We ran DFT-r2SCAN on LaRhGa$_6$ (space group No. 123) and found that its bulk modulus K is 94 GPa.
We ran DFT-r2SCAN on ZrAsTe (space group No. 71) and found that its bulk modulus K is 69 GPa.
We ran SevenNet-0+D3(BJ) (machine-learned potential) on MgSnGe$_2$O$_7$ (space group No. 5) and found that its bulk modulus K is 135 GPa.
When AgCuF$_4$ (space group No. 14) is calculated with DFT-r2SCAN, the bulk modulus K is 51 GPa.
When Y$_2$Cu$_2$Zn (space group No. 71) is calculated with PET-MAD-S 1.6 (machine-learned potential), the bulk modulus K is 74 GPa.
When Y$_8$As$_3$S$_4$ (space group No. 12) is calculated with DFT-r2SCAN, the bulk modulus K is 84 GPa.
When Hf$_5$CuSn$_3$ (space group No. 193) is calculated with DFT-r2SCAN, the bulk modulus K is 125 GPa.
We ran DFT-r2SCAN on Mg2Ag4Au3 (space group C2/m) and found that its bulk modulus K is 106 GPa.